{"formula": "chalcopyrite CaGeN2", "xc": "r2SCANh", "formation energy [eV per atom]": -0.80}
{"formula": "Nb3C2S", "sg": "P63/mmc", "xc": "DFT-r2SCAN", "formation energy [eV per atom]": -0.80}
{"formula": "trigonal RbAgPtBr6", "sg": "P312, #149", "xc": "r2SCAN+rVV10", "formation energy [eV per atom]": -0.70}
{"formula": "trigonal SrAgNbO4", "sg": "P3, #143", "xc": "DFT-r2SCAN", "formation energy [eV per atom]": -2.47}
{"formula": "Ba4SbI5", "sg": "C2/m", "xc": "PET-OMat-S (machine-learned potential)", "formation energy [eV per atom]": -1.74}
{"formula": "Ac3Au3Sb4", "sg": "I-43d", "xc": "DFT-r2SCAN", "formation energy [eV per atom]": -1.07}
{"formula": "trigonal LaMnSbO6", "sg": "P312, #149", "xc": "MS0", "formation energy [eV per atom]": -2.48}
{"formula": "γ-cupric molybdate", "xc": "mBEEF", "remark": "doubtful: it includes the strain energy of another functional's geometry", "formation energy [eV per atom]": -1.70}
{"formula": "tetragonal Ag3NpF8", "sg": "I4/mmm, #139", "xc": "DFT-r2SCAN", "formation energy [eV per atom]": -2.40}
{"formula": "hexagonal Ru4CuAl5", "sg": "P-6m2, #187", "xc": "DFT-HSE06", "formation energy [eV per atom]": -0.54}
{"formula": "monoclinic Li2YScI8", "sg": "C2/m, #12", "xc": "r2SCAN+D3(BJ)", "formation energy [eV per atom]": -1.73}
{"formula": "orthorhombic VGa", "sg": "Cmmm, #65", "xc": "LAK", "formation energy [eV per atom]": -0.26}
{"formula": "monoclinic Ba4CaU3O12", "sg": "C2/m, #12", "xc": "r2SCAN+U", "formation energy [eV per atom]": -3.48}
{"formula": "Ba3InZr2O9", "sg": "P-3m1", "xc": "DFT-r2SCAN", "formation energy [eV per atom]": -3.07}
{"formula": "monoclinic W(AsO3)(AsO4)", "sg": "C2, #5", "xc": "r2SCANh", "formation energy [eV per atom]": -1.56}
{"formula": "tetragonal CaPt2Si2", "sg": "I4/mmm, #139", "xc": "DFT-r2SCAN", "formation energy [eV per atom]": -0.96}
{"formula": "YxBi1−xF3 (x = 0.5)", "sg": "Pnma, #62", "case": "random solid solution", "xc": "DFT-r2SCAN", "formation energy [eV per atom]": -3.54}
{"formula": "tetragonal NaBiPd2F8", "sg": "I422, #97", "xc": "DFT-r2SCAN", "formation energy [eV per atom]": -2.07}
{"formula": "triclinic C5H15B10IO2", "sg": "P-1, #2", "xc": "r2SCAN+rVV10", "formation energy [eV per atom]": -0.23}
{"formula": "orthorhombic Tl3Cu2MgF9", "sg": "Pmm2, #25", "xc": "r2SCAN+U", "formation energy [eV per atom]": -2.29}
{"formula": "rhombohedral Sm2Fe17H3", "sg": "R-3m, #166", "xc": "DFT-r2SCAN", "formation energy [eV per atom]": -0.03}
{"formula": "tetragonal Li2MnI4", "sg": "I-42m, #121", "xc": "r2SCAN+U+rVV10", "formation energy [eV per atom]": -1.09}
{"formula": "Co2V2O7", "sg": "P21/c", "xc": "r2SCAN+U", "formation energy [eV per atom]": -2.01}
{"formula": "orthorhombic SrPt3Ge", "sg": "Cmcm, #63", "xc": "DFT-r2SCAN", "formation energy [eV per atom]": -0.82}